formula	theory	remark	Allen-Feldman thermal conductivity at 300 K [W/(m K)]	thermal diffusivity at 300 K [mm²/s]
Ge30S50Se20 glass	r²SCAN+rVV10	a learned potential made the glass; this method failed its lab check; its conductivities tend to be low	0.178	0.137
amorphous As29Sb22Se30Te19	r²SCAN+rVV10	a learned potential made the glass; this method failed its lab check; its conductivities tend to be low	0.146	0.112
64.4HfO2–13La2O3–12.4SrO–10.2SiO2 glass (mol%)	r²SCAN+rVV10	a learned potential made the glass; this method failed its lab check; its conductivities tend to be low	0.709	0.310
54.8HfO2–26.9ZrO2–7.5Al2O3–10.8TiO2 glass (mol%)	r²SCAN+rVV10	a learned potential made the glass; this method failed its lab check; its conductivities tend to be low	0.911	0.352
Sb13Te49S38 glass	r²SCAN+rVV10	a learned potential made the glass; this method failed its lab check; its conductivities tend to be low	0.147	0.118
67.1ZrO2–17.3HfO2–8.1Sc2O3–7.5Ta2O5 glass (mol%)	r²SCAN+rVV10	a learned potential made the glass; this method failed its lab check; its conductivities tend to be low	0.974	0.386
amorphous Ti48La32Nb20 oxide	r²SCAN+rVV10	a learned potential made the glass; this method failed its lab check; its conductivities tend to be low	0.836	0.354
Si52N34H14 glass (ρ = 2.393 g/cm³)	r²SCAN+rVV10	a learned potential made the glass; this method failed its lab check; its conductivities tend to be low	0.827	0.458
58.2HfO2–20.9TiO2–9.9Ta2O5–11ZrO2 glass (mol%)	r²SCAN+rVV10	a learned potential made the glass; this method failed its lab check; its conductivities tend to be low	0.828	0.334
amorphous Hf91Te9 oxide	r²SCAN+rVV10	a learned potential made the glass; this method failed its lab check; its conductivities tend to be low	0.795	0.322
Sb33Ge32S35 glass	r²SCAN+rVV10	a learned potential made the glass; this method failed its lab check; its conductivities tend to be low	0.176	0.123
87SiO2–13Y2O3 glass (mol%)	r²SCAN+rVV10	a learned potential made the glass; this method failed its lab check; its conductivities tend to be low	0.735	0.402